formula	space group	case	functional	remark	result
HfSiO4	I41/amd	Ti on Hf's site next to a vacancy of Si	hybrid DFT (HSE06)	Ti_Hf–v_Si(0) can rearrange into a lower defect; the host may rearrange around Ti_Hf–v_Si(0); Ti_Hf–v_Si can rearrange into a lower defect; v_Si(0) can rearrange into a lower defect; v_Si can rearrange into a lower defect	binding energy (positive if they attract) (between neutral defects) 0.51 eV
β-Ga2O3	C2/m	defect pair of chlorine incorporated on the oxygen sublattice and sulfur incorporated on the oxygen sublattice (ClO–SO)	hybrid DFT (HSE06)	-	binding energy (positive if they attract) (Cl_O(+1) + S_O(+2) → Cl_O–S_O(+3)) -0.42 eV; binding energy (positive if they attract) (Cl_O(+1) + S_O(0) → Cl_O–S_O(+1)) 0.01 eV
wurtzite GaN	-	defect pair of aluminum incorporated on the gallium sublattice and carbon incorporated on the gallium sublattice (AlGa–CGa)	hybrid DFT (HSE06)	-	binding energy (positive if they attract) (Al_Ga(0) + C_Ga(+2) → Al_Ga–C_Ga(+2)) -0.03 eV; binding energy (positive if they attract) (Al_Ga(0) + C_Ga(+1) → Al_Ga–C_Ga(+1)) -0.07 eV
o-HfO2	Pca21	defect pair of scandium incorporated on the hafnium sublattice and strontium incorporated on the hafnium sublattice (ScHf–SrHf)	PBE0	-	binding energy (positive if they attract) (Sc_Hf(0) + Sr_Hf(0) → Sc_Hf–Sr_Hf(0)) 0.68 eV; binding energy (positive if they attract) (Sc_Hf(-1) + Sr_Hf(0) → Sc_Hf–Sr_Hf(-1)) 0.58 eV; binding energy (positive if they attract) (Sc_Hf(-1) + Sr_Hf(-2) → Sc_Hf–Sr_Hf(-3)) -0.29 eV
α-quartz GeO2	P3121	F on O's site next to Hf on Ge's site	hybrid DFT (HSE06)	F_O–Hf_Ge(-1) has rearranged away from the named sites	binding energy (positive if they attract) (Fermi level at the conduction band's bottom) 0.46 eV
theta-Al2O3	-	defect pair of fluorine incorporated on the oxygen sublattice and hafnium incorporated on the aluminum sublattice (FO–HfAl)	hybrid DFT (HSE06)	-	binding energy (positive if they attract) (F_O(+1) + Hf_Al(+1) → F_O–Hf_Al(+2)) -0.88 eV; binding energy (positive if they attract) (F_O(+1) + Hf_Al(-1) → F_O–Hf_Al(0)) 0.92 eV; binding energy (positive if they attract) (F_O(0) + Hf_Al(-1) → F_O–Hf_Al(-1)) 1.92 eV; binding energy (positive if they attract) (F_O(-1) + Hf_Al(-1) → F_O–Hf_Al(-2)) 1.67 eV
diamond cubic Si	-	defect pair of an aluminum substitutional and the chromium interstitial (Al_Si–Cr_i)	hybrid DFT (HSE06)	-	binding energy (positive if they attract) (Al_Si(-1) + Cr_i(+1) + h⁺ → Al_Si–Cr_i(+1)) 0.90 eV; binding energy (positive if they attract) (Al_Si(-1) + Cr_i(+1) → Al_Si–Cr_i(0)) 0.63 eV
zinc-blende GaAs	-	defect pair of zinc incorporated on the gallium sublattice and the hydrogen interstitial (Zn_Ga–H_i)	DFT (r2SCAN)	-	binding energy (positive if they attract) (Zn_Ga(-1) + H_i(+1) → Zn_Ga–H_i(0)) 0.72 eV
bromellite (BeO)	-	defect pair of boron incorporated on the beryllium sublattice and a vacancy on the oxygen sublattice (BBe–VO)	hybrid DFT (HSE06)	B_Be–v_O can rearrange into a lower defect	binding energy (positive if they attract) (B_Be(+1) + v_O(+2) → B_Be–v_O(+3)) -1.23 eV; binding energy (positive if they attract) (B_Be(+1) + v_O(0) → B_Be–v_O(+1)) 0.12 eV; binding energy (positive if they attract) (B_Be(-1) + v_O(0) → B_Be–v_O(-1)) 1.41 eV
cubic Y2O3	Ia-3	F on O's site next to Hf on Y's site	hybrid DFT (HSE06)	-	binding energy (positive if they attract) (Fermi level at the host's own trapped hole's level) -0.42 eV; binding energy (positive if they attract) (Fermi level at mid-gap) -0.42 eV; binding energy (positive if they attract) (Fermi level at the conduction band's bottom) 0.15 eV; binding energy (positive if they attract) (between neutral defects) 0.54 eV
wurtzite ZnO	-	defect pair of silver incorporated on the zinc sublattice and a vacancy on the oxygen sublattice (AgZn–VO)	PBE0	-	binding energy (positive if they attract) (Ag_Zn(0) + v_O(+2) → Ag_Zn–v_O(+2)) 0.85 eV; binding energy (positive if they attract) (Ag_Zn(-1) + v_O(+2) → Ag_Zn–v_O(+1)) 1.75 eV; binding energy (positive if they attract) (Ag_Zn(-1) + v_O(0) → Ag_Zn–v_O(-1)) 1.72 eV
bixbyite In2O3	Ia-3	defect pair of a vacancy on the indium sublattice and the hydrogen interstitial (V_In–H_i)	hybrid DFT (HSE06)	-	binding energy (positive if they attract) (v_In(-3) + H_i(+1) → v_In–H_i(-2)) 2.55 eV